Computed values

When Mg$_5$CaAs$_4$ (space group P$\bar{3}$m1) is calculated with PBEsol, the enthalpy of formation is -0.78 eV/atom.
We ran r2SCAN on InAgMg (space group P$\bar{6}$m2) and found that its electric field gradient (EFG) V$_{zz}$ at indium nuclei is 12.3 ×10²¹ V/m², its EFG asymmetry parameter η at the In site is 0.00, its unsigned quadrupole coupling constant (QCC) of In is 230 MHz and its highest nuclear quadrupole resonance frequency of indium is 38.3 MHz.
When CuNi$_8$Ca$_3$ (space group R3m) is calculated with r2SCAN, the electric field gradient (EFG) V$_{zz}$ at copper nuclei is -0.45 ×10²¹ V/m², the EFG asymmetry parameter η at the Cu site is 0.00, the unsigned quadrupole coupling constant (QCC) of Cu is 2.38 MHz and the highest nuclear quadrupole resonance frequency of copper is 1.19 MHz.
Experiment gives TlSbS2 (P-1) an electronic permittivity of 10.732 (300 K, refractive index dispersion). We ran HSE06 on weissbergite (TlSbS2) (space group P-1) and found that its electronic contribution to the dielectric constant is 8.74, its refr. index is 2.96, its Δn is 0.562, its reflectance in the transparent region below the gap is 0.244 and its α$_e$ is 18.4 Å³ per formula unit.
When PdCaF$_6$ (space group R$\bar{3}$m) is calculated with r2SCAN shifted to the HSE06 gap, the n$_o$(589 nm) is 1.76 and the index of refraction along c at a wavelength of 589 nm is 1.91.
We ran r2SCAN on ZrCo3 (space group Cmcm) and found that its density ρ is 8.14 g/cm^3, its E$_{hull}$ (compound itself excluded from the hull) is 117 meV atom⁻¹, its cohesive energy of the solid is 5.06 eV/atom and its DOS at the Fermi level is 0.81 per eV per atom.
We ran r2SCAN+rVV10 shifted to the HSE06 gap on C$_{10}$H$_8$F$_5$O$_4$Re (space group P$\bar{1}$) and found that its RI (long-wavelength limit) is 1.80, its electronic contribution to the dielectric constant is 3.25, its real refractive index (589 nm) is 1.86, its long-wavelength Δn is 0.209, its double refraction for 589 nm light is 0.246 and its Abbe number (ν$_d$) is 18.
When Ni$_2$CaGe (space group Pmmn) is calculated with r2SCAN, the reflectivity at 450 nm is 48 %, the reflectivity at 550 nm is 51 %, the reflectivity at 633 nm is 55 % and the reflectivity at 650 nm is 56 %.